First-principles data

Crystal & Symmetry & System & Method & Remark & Result \\
\hline
Ta3Se4S2 & P3m1 & - & r2SCAN+rVV10 & - & electron occupation of the 5d subshell per tantalum atom 3.8; electron occupation of the 4p subshell per selenium atom 4.3; occupied Se 4p band center relative to the Fermi level -3.12 eV; electron occupation of the 3p subshell per sulfur atom 4.4; occupied S 3p band center relative to the Fermi level -3.43 eV \\
tetragonal Mg6SiAl & P4/mmm, No. 123 & - & optB88-vdW & - & computed energy band gap 0.00 eV \\
baddeleyite titania & - & electron carriers & HSE06 with spin–orbit coupling & - & (S²σ/τ)_max at T = 300 K 20 ×10¹⁰ W/(m K² s); (S²σ/τ)_max at T = 600 K 39 ×10¹⁰ W/(m K² s); (S²σ/τ)_max at T = 900 K 46 ×10¹⁰ W/(m K² s) \\
tetragonal HfSc3Ti4P4 & I4mm, No. 107 & - & GAM & - & electronic DOS in a window of about ±0.4 eV centered on the Fermi energy 0.685 states/eV per atom; enthalpy of mixing ΔH_mix from the P4/nmm end members ScTiP and HfTiP 3.564 meV/atom \\
tetragonal CrZnAl2 & P4/mmm, No. 123 & - & r2SCAN with spin–orbit coupling & - & spin part of the magnetisation 0.59 T \\
cubic PdTl2Cl6 & Fm-3m, No. 225 & (111) facet, t_film = 11.2 Å & hybrid DFT (HSE06) & - & surface energy σ 0.05 J/m² \\
cubic holmium dihydride (HoH2) & Fm-3m, No. 225 & (110) facet, terminated by a half layer of HoH2 over HoH2 & DFT (r2SCAN) & - & vertical relaxation of surface holmium (negative towards the centre of the slab) -0.22 Å; vertical relaxation of surface hydrogen (negative towards the centre of the slab) 0.07 Å \\
C19H16AuClN2 & Cc & - & r2SCAN+rVV10 & - & m*_DOS (electrons) 4.9 m0; NC (300 K) 2.7e+20 cm⁻³; energy separation to the next conduction band 0.10 eV; valence-band hole effective mass 7.7 m0; effective hole mass for density of states calculations 6.4 m0; VB effective density of states at 300 K 4e+20 cm⁻³ \\
Nb3Ga2 on AlGaSb2(001) & - & - & DFT (r2SCAN) & - & interface energy per unit area 1.21 J/m² \\
trigonal Zr3IrGa5 & P31m, No. 157 & Al_Ga center (12-fold site), 1 out of 15 & hybrid DFT (HSE06) & - & electronic DOS in a window of about ±0.4 eV centered on the Fermi energy 0.326 states/eV per atom \\
P-1 Bi4O7(010) on P63mc CdSe(11-20) & - & - & r2SCAN+rVV10 & - & work of interfacial separation 0.710 J/m²; shortest interatomic distance across the interface 2.27 Å; interfacial dipole -2.30 eV \\
Y2Cu2O2TeSe & P4mm & holes & HSE06 with spin–orbit coupling & - & Seebeck coefficient at 900 K and a carrier concentration of 1e+18 cm⁻³ 733 uV/K; Seebeck coefficient at 900 K and a carrier concentration of 1e+19 cm⁻³ 535 uV/K; Seebeck coefficient at 900 K and a carrier concentration of 1e+20 cm⁻³ 342 uV/K; Seebeck coefficient at 900 K and a carrier concentration of 1e+21 cm⁻³ 158 uV/K \\
Zn2SnO4 & I-42m & - & hybrid DFT (HSE06) & - & computed energy band gap 2.76 eV \\
rhombohedral La2CoNi & R3m, No. 160 & - & r2SCAN+rVV10 & - & cobalt electric field gradient (Vzz) 0.42 ×10²¹ V/m²; cobalt electric field gradient (EFG) asymmetry parameter 0.00; absolute value of the nuclear quadrupole coupling constant of cobalt 4.24 MHz; Co NQR frequency ν_NQR (highest line) 0.909 MHz; nickel electric field gradient (Vzz) 1.09 ×10²¹ V/m²; nickel electric field gradient (EFG) asymmetry parameter 0.00 \\
Sr2MgCuZn2 & Ibam & - & DFT (r2SCAN) & - & zinc electric field gradient (Vzz) -1.60 ×10²¹ V/m²; zinc electric field gradient (EFG) asymmetry parameter 0.84; absolute value of the nuclear quadrupole coupling constant of zinc 4.71 MHz; Zn NQR frequency ν_NQR (highest line) 1.28 MHz \\
orthorhombic RhSbS3 & Pnma, No. 62 & S_i center, under the most favorable growth conditions for the defect & r2SCAN with HSE06 band edges & further charges may be stable & defect formation energy E^f for a mid-gap Fermi level 1.78 eV \\